Calculated properties

## Nb2CoNi3(10-10) surface in P6_3/mmc, 4.1 Å thick film
PBEsol+DMFT results
Sommerfeld parameter γ: 33.078 mJ/(mol K²)

## LuTi2Ga4 in I4/mmm, ε_[001] = +1.2%, uniaxial
PBEsol+DMFT results
Sommerfeld parameter γ: 16.968 mJ/(mol K²)

## LuNi4Au in F-43m
PBEsol+DMFT results
Sommerfeld parameter γ: 26.544 mJ/(mol K²)

## Mo3Co3Pt2 in Pmm2
PBEsol+DMFT results
Sommerfeld parameter γ: 71.144 mJ/(mol K²)

## ScMn3Rh3P4 in P-6m2
PBEsol+DMFT results
Sommerfeld parameter γ: 39.13 mJ/(mol K²)

## Ru3CoNi2 in Pmmm, cell parameters taken from Fe3CoNi2
PBEsol+DMFT results
Sommerfeld parameter γ: 26.424 mJ/(mol K²)

## Ti4MoCu3 in P4/mmm, ε_[100] = -1.6%, uniaxial
PBEsol+DMFT results
Sommerfeld parameter γ: 47.176 mJ/(mol K²)

## VZnGa2, (100) film, about 9 Å thick, with Ti for the outermost V
PBEsol+DMFT results
Sommerfeld parameter γ: 12.612 mJ/(mol K²)